{"formula": "Cr₂Ta", "sg": "P6₃/mmc", "xc": "DFT (PBEsol)", "unit-cell volume [Å³]": 161.5, "number of atoms in the cell": 12}
{"formula": "MoPt₂", "sg": "Fd3̄m", "xc": "r2SCAN meta-GGA", "cell volume [Å³]": 383.1, "number of atoms in the cell": 24}
{"formula": "O₁₂Ta₂Y₅", "sg": "C2/m", "xc": "SevenNet-l3i5 (machine-learned potential)", "conventional cell volume (Z = 2) [Å³]": 523.5}
{"formula": "MoS₈TiW₂", "sg": "P3m1", "xc": "optB88-vdW", "cell volume (12 atoms) [Å³]": 224.1}
{"formula": "B₆Ba₃H₂O₁₃", "sg": "Pc", "xc": "r2SCAN meta-GGA", "unit cell volume (48 atoms) [Å³]": 554.9}
{"formula": "AlCaHSi", "sg": "P3m1", "xc": "PBE+D3", "cell volume V [Å³]": 68.32, "number of atoms in the cell": 4}
{"formula": "Al₂BrCs₃S₄", "sg": "C2/m", "xc": "DFT (PBE)", "conventional cell volume [Å³]": 754.0, "number of atoms in the cell": 20}
{"formula": "Ni2SiO4", "sg": "Fd-3m", "xc": "HSE06 hybrid DFT", "volume of the unit cell (Z = 8) [Å³]": 520.8}
{"formula": "BeHg₄S₄Te", "sg": "R3m", "xc": "vdW-DF3-opt2", "volume of the unit cell (hexagonal axes, Z = 3) [Å³]": 763.3}
{"formula": "BaO₉Sr₂Y₄", "sg": "R3", "xc": "r2SCAN meta-GGA", "cell volume (hexagonal axes) [Å³]": 790.0, "number of atoms in the cell": 48}
{"formula": "AlIn₄P₅", "sg": "R3m", "xc": "GFN1-xTB (tight binding)", "volume of the conventional unit cell (hexagonal axes) [Å³]": 762.7, "number of atoms in the cell": 30}
{"formula": "CoCu", "sg": "R3̄m", "xc": "SevenNet-l3i5 (machine-learned potential)", "cell volume V (hexagonal axes) [Å³]": 68.80, "number of atoms in the cell": 6}
{"formula": "InTe₃V", "sg": "C2/c", "xc": "r2SCAN+rVV10", "conventional cell volume (40 atoms) [Å³]": 1201, "volume per atom [Å³]": 30.03}
{"formula": "CdF₆Sn", "sg": "P312", "xc": "vdW-DF2", "unit cell volume (8 atoms) [Å³]": 124.7}
{"formula": "Dy₅Hf₃N₈", "sg": "R3̄m", "xc": "r2SCAN meta-GGA", "volume of the unit cell (hexagonal axes) [Å³]": 635.0, "number of formula units Z": 3}
{"formula": "MgSnO₃ (magnesium metastannate)", "sg": "I4/mcm", "xc": "DFT (PBEsol)", "volume of the unit cell [Å³]": 237.1, "number of atoms in the cell": 20}
{"formula": "Na2Ta4O11", "sg": "R-3c", "xc": "vdW-DF3-opt2", "cell volume V (hexagonal axes, Z = 6) [Å³]": 1234, "volume per atom [Å³]": 12.10}
{"formula": "BrCr₂ISe₂", "sg": "Pmmm", "xc": "r2SCAN+rVV10", "conventional cell volume [Å³]": 295.3, "number of atoms in the cell": 12}
{"formula": "Zn4SSe2Te", "sg": "I-42m", "xc": "WC", "unit cell volume (16 atoms) [Å³]": 374.6}
{"formula": "ClCsHRb", "sg": "R3m", "xc": "r2SCAN meta-GGA", "conventional cell volume (hexagonal axes, Z = 3) [Å³]": 417.8}
{"formula": "Ag₂MgSrZn₂", "sg": "P3̄m1", "xc": "r2SCAN+SOC", "unit-cell volume (Z = 1) [Å³]": 130.0}
{"formula": "Zr4PtAu3", "sg": "Cm", "xc": "r2SCAN meta-GGA", "unit cell volume (16 atoms) [Å³]": 321.6, "volume per atom [Å³]": 20.10}
{"formula": "IrPtCu6", "sg": "P-6m2", "xc": "MACE-MPA-0 (machine-learned potential)", "conventional cell volume (8 atoms) [Å³]": 102.4}
{"formula": "vacancy-ordered double perovskite cesium hexabromostannate", "xc": "HSEsol", "volume of the conventional unit cell (36 atoms) [Å³]": 1269}
{"formula": "orthorhombic nickel germanide", "sg": "Pnma", "xc": "PET-OMat-S (machine-learned potential)", "unit cell volume [Å³]": 109.1, "number of atoms in the cell": 8}
{"formula": "Cs2NaInSb2", "sg": "Ibam", "xc": "DFT (PBE)", "volume of the unit cell (24 atoms) [Å³]": 978.0, "volume per atom [Å³]": 40.75}
{"formula": "N₄Ti₃Zr", "sg": "R3̄m", "xc": "GFN1-xTB (tight binding)", "unit cell volume (hexagonal axes) [Å³]": 226.6, "number of atoms in the cell": 24}
{"formula": "InIr₃", "sg": "Pm3̄m", "xc": "rev-vdW-DF2", "cell volume V (Z = 1) [Å³]": 62.74}
{"formula": "CuMg₆Pb₂", "sg": "P6̄2m", "xc": "r2SCAN meta-GGA", "unit-cell volume [Å³]": 198.1, "number of formula units Z": 1, "volume per atom [Å³]": 22.01}
{"formula": "GeO₈TiZr₂", "sg": "Cmmm", "xc": "HSE06 hybrid DFT", "cell volume V [Å³]": 270.4, "number of formula units Z": 2}
{"formula": "perovskite BiO₃Sr", "xc": "r2SCAN meta-GGA", "unit-cell volume (20 atoms) [Å³]": 309.6}
{"formula": "PtTe", "sg": "P4₂/mmc", "xc": "SCAN", "unit cell volume [Å³]": 102.6, "number of atoms in the cell": 4}